Simulation summary

Compound	Symmetry	Method	Remark	Magnetic moment [μB per formula unit]
cubic Heusler Mn3Ge	No. 225	DFT-PBEsol	doubtful; another spin order may be lower	1.04
RbFeTe2	I-4m2	DFT (r2SCAN)	-	0.00
KLaFeTaO6	P4mm	DFT-PBEsol	not the ground state	3.43
12R-Rb2LiFeF6	-	r2SCAN+U	the magnetic order is undecided	0.00
Mg2Mn4Se4TeS	Cm	PBEsol+SOC	another spin order may be lower	19.99
Mg-Ti-Ir compound Mg2TiIr2	No. 139	DFT (r2SCAN)	-	0.00
La5NiSb3O16	No. 2	PBE+U	another spin order may be lower	2.0
BaScSn	I4/mmm	DFT (r2SCAN)	-	0.00
MnCN2	R-3m	DFT (r2SCAN)	-	0.00
sodium rhenium nitride (Na7Re2N7)	No. 2	DFT (r2SCAN)	-	0.00
SiAs4Se8	C222	r2SCAN+rVV10	-	0.00
TlMnFeS3	Ama2	DFT (r2SCAN)	-	0.00